Within HSE06+D3, Pt₄KGe in P-6m2, #187 is found to have a cell volume V of 107.8 Å³ and a number of atoms in the cell of 6.

Within rigid-ion Morse (force field), ZrSc₂MgO₆ in R3, #146 is found to have a cell volume V (hexagonal axes, 30 atoms) of 355.1 Å³.

Within r2SCAN meta-GGA, GaSc₄SiC₂ in P-6m2, #187 is found to have a cell volume V (Z = 1) of 134.5 Å³.

AlGaLiSc in Pmmm, #47 was studied in AM05, where its cell volume V equals 67.40 Å³ and its number of atoms in the cell equals 4.

PdBaGe₂ in R-3m, #166 was studied in r2SCAN meta-GGA, where its cell volume V (hexagonal axes) equals 286.8 Å³ and its number of atoms in the cell equals 12.

Ni₅Co₃ in P2/m, #10 was studied in SevenNet-l3i5 (machine-learned potential), where its cell volume V equals 85.98 Å³ and its number of atoms in the cell equals 8.

Within HSE06 hybrid DFT, delafossite PdCoO2 in R-3m is found to have a cell volume V (hexagonal axes, Z = 3) of 121.8 Å³.

Within GGA-PBEsol, Sc2InN3 in Immm is found to have a cell volume V (12 atoms) of 139.2 Å³.

Within MACE-MPA-0 (machine-learned potential), CaMgPb2P4 in Ama2 is found to have a cell volume V (32 atoms) of 943.8 Å³ and a volume per atom of 29.49 Å³.

C36H30Se6 in P-1 was studied in rVV10, where its cell volume V (Z = 1) equals 801.0 Å³.

Within r2SCAN+rVV10, Tl3NpSb2Te6 in C2/m is found to have a cell volume V of 823.0 Å³ and a number of formula units Z of 2.

Within r2SCAN+D3(BJ), CH₄N₂Se in P4/nmm, #129 is found to have a cell volume V (16 atoms) of 188.1 Å³.